Simulation summary

Fe3InSn2 [P6/mmm] by HSE06 (remark: not the ground state) → net magnetic moment 8.07 μB per formula unit
TlFe2Se2 [I4/mmm, tetragonal] by revTPSS → net magnetic moment 5.74 μB per formula unit